Calculated properties

According to MACE-MPA-0+D3(BJ) (machine-learned potential), Se (space group #152) (remark: doubtful: it relaxed to a cell whose proportions differ from the given one's by over 8%) has a unit-cell volume (3 atoms) of 86.15 Å³ and a volume per atom of 28.72 Å³.